[DFT (r2SCAN)] CdIn5Ga4 (space group P4/mmm): Fermi-level DOS projected onto Cd 4d orbitals (per eV per Cd atom) = 0.007, Fermi-level DOS projected onto In 5s orbitals (per eV per In atom) = 0.12, Fermi-level DOS projected onto In 5p orbitals (per eV per In atom) = 0.25, Fermi-level DOS projected onto Ga 4s orbitals (per eV per Ga atom) = 0.11, Fermi-level DOS projected onto Ga 4p orbitals (per eV per Ga atom) = 0.26